First-principles data

[DFT (LDA)] rhombohedral RuAlCl6 (space group R-3m), +2% uniaxial strain along [0001], other dimensions held (remark: not the ground state): maximum atom-resolved spin moment = 0.727 μ_B